Within r²SCAN+rVV10, La2Na2Sb2O [I4/mmm] is found to have a cell volume (14 atoms) of 358.5 Å³.
Within PBEsol, Co2Ir3 [Cmmm] is found to have a cell volume of 126.9 Å³, a number of formula units Z of 2 and a volume per atom of 12.69 Å³.
K2LaTh5O11N [P-3m1] was studied in HSE06, where its cell volume (Z = 2) equals 657.2 Å³.
Cs2Pt3Te4 [Fmmm] was studied in PET-OMAD-S+D3(BJ) (machine-learned potential) (remark: doubtful: it relaxed to a cell whose proportions differ from the given one's by over 8%), where its cell volume (Z = 4) equals 1062 Å³ and its volume per atom equals 29.50 Å³.